Co7Rh6Ir in P3m1; DFT (r2SCAN); density of states within about 0.4 eV of the Fermi energy 1.016 states/eV per atom; DOS spin polarization near EF -18.63 %; highest spin moment of any atom 2.100 Bohr magnetons
Nb10CoRh in C2/m; rVV10; density of states within about 0.4 eV of the Fermi energy 0.918 states/eV per atom
antiperovskite PtFe3N, C_N, dopant: C, 12.5%; DFT (r2SCAN); density of states within about 0.4 eV of the Fermi energy 0.683 states/eV per atom; DOS spin polarization near EF -73.41 %; cell spin magnetic moment 70.75 Bohr magnetons; highest spin moment of any atom 2.800 Bohr magnetons
Al11Cr4 in P-1, [100] axis strained uniaxially by +2.4%; DFT (PBEsol); density of states within about 0.4 eV of the Fermi energy 0.556 states/eV per atom; DOS spin polarization near EF -23.40 %; highest spin moment of any atom 1.573 Bohr magnetons; energy difference ΔE with respect to the unstrained lattice 4.386 meV atom⁻¹; uniaxial stress (+ tensile, − compressive) 4.179 GPa